{"compound": "tetragonal Ga2NbRh3", "space_group": "P4/mmm, No. 123", "method": "r2SCAN meta-GGA", "absorption cross section per unit volume of a small sphere in water from 400 to 700 nm [μm²/μm³]": 13, "absorption cross section per unit volume of a small sphere in water from 700 to 1350 nm [μm²/μm³]": 4.9}
{"compound": "monoclinic Sn3Te4", "space_group": "C2/m, No. 12", "method": "r2SCAN+rVV10", "remark": "metallic, and in good metals electrons carry most of the heat", "B/G": 3.37, "longitudinal speed of sound [km/s]": 2.68, "transverse wave speed c_T [km/s]": 1.24, "average speed of sound [km/s]": 1.39, "θ_Debye [K]": 131, "minimum lattice thermal conductivity [W m-1 K-1]": 0.29}
{"compound": "orthorhombic O15SrV10", "space_group": "Cmce, No. 64", "system": "double counting: fixed, bands: r2scan, kelvin: 600", "method": "r2SCAN+DMFT at 600 K with a fixed double counting", "magnetic-ion contribution to the states at the poorer edge of the DMFT gap (0 if there is no gap or a wide band sets it) [%]": 0.00}
{"compound": "cubic AlNb6Sn (110)", "space_group": "Pm-3, No. 200", "method": "r2SCAN meta-GGA", "surface energy γ [J/m^2]": 2.22}
{"compound": "antiperovskite Fe3NPd", "method": "r2SCAN meta-GGA", "unscreened plasma frequency [eV]": 3.47, "root mean square (RMS) electron velocity on the Fermi surface [×10⁵ m/s]": 2.84, "ρ_0 × λ [×10⁻¹⁶ Ω m²]": 12.5, "transport spin polarization P_t [%]": -31}
{"compound": "orthorhombic Al2BeGaGeN5", "space_group": "Cmc2_1, No. 36", "method": "HSE06 with spin-orbit coupling where it matters, at 300 K", "conduction-band DOS effective mass from HSE06 [m_0]": 0.31}
{"compound": "tetragonal Cr2GaNaO4", "space_group": "I-42m, No. 121", "method": "r2SCAN+U", "enthalpy of formation [eV/atom]": -1.93}
{"compound": "FePd2Cu", "space_group": "P4/mmm", "method": "optPBE-vdW", "N(E) within ~0.2 eV of E_F [states/eV per atom]": 0.716, "Fermi velocity averaged over the Fermi surface [10⁵ m/s]": 4.213, "spin polarisation in the vicinity of the Fermi level [%]": -57.49, "polycrystalline shear modulus in the Voigt-Reuss-Hill approximation [GPa]": 52.90, "VRH-averaged elastic modulus E [GPa]": 142.2, "C11 [GPa]": 215.7}
{"compound": "tetragonal FeV3", "space_group": "P4/mmm, No. 123", "method": "r2SCAN meta-GGA", "bare intraband plasma frequency ħω_p [eV]": 5.24, "lowest of the three principal unscreened plasma energies [eV]": 4.93, "lowest plasmon energy ħω_pl [eV]": 10.77, "−ε′/ε″ (633 nm)": 0.12, "solar absorptivity of the opaque material [%]": 36, "T_vis of a 10 nm film [%]": 17}
{"compound": "triclinic AgP15", "space_group": "P-1, No. 2", "method": "r2SCAN+rVV10", "average phonon frequency of the Ag atoms [cm-1]": 74, "average phonon frequency of the P atoms [cm-1]": 296}
{"compound": "cubic Br6CdCs2Mg", "space_group": "Fm-3m, No. 225", "method": "r2SCAN+rVV10", "modulus of elasticity in shear [GPa]": 17, "tensile modulus [GPa]": 44}
{"compound": "cubic AcGa4Mn3O12", "space_group": "Im-3, No. 204", "method": "r2SCAN+U", "VB1–VB2 splitting in the spin channel of the VBM [eV]": 0.00}
{"compound": "Zr5Al", "space_group": "Cmmm", "method": "r2SCAN meta-GGA", "bulk modulus B [GPa]": 98}
{"compound": "Cd2SeTe(001)–ScNi2Ga interface", "method": "r2SCAN meta-GGA", "interface energy E_int [J/m^2]": -0.07}
{"compound": "Cu2GaAlS4", "space_group": "I-42m", "method": "r2SCAN meta-GGA", "electron mass m* in the basal (ab) plane [m_0]": 0.23, "electron effective mass m_e* along the c direction [m_0]": 0.33}
{"compound": "GeMgO3 ilmenite", "experimental value": "GeMgO3 (phase not stated): formation enthalpy -1208.3 kJ/mol, or -2.5046 eV/atom (298 K)", "method": "r2SCAN meta-GGA", "enthalpy of formation [eV/atom]": -2.34}